DFT results

| crystal | symmetry | functional | result |
|---|---|---|---|
| MgCd2S2Se | I-4m2, #119 | r2SCAN | volume of the conventional unit cell (Z = 2) 306.2 Å³; volume per atom 25.51 Å³ |
| Ca2PtAg | P21/m, #11 | r2SCAN | cell volume V (Z = 2) 195.0 Å³ |
| Ca4SbAsO | I4mm, #107 | r2SCAN | unit cell volume (Z = 2) 340.2 Å³; volume per atom 24.30 Å³ |
| Y15Bi4Mg5AsSe15 | P4/mmm, #123 | r²SCAN+rVV10 | conventional cell volume (Z = 1) 1008 Å³ |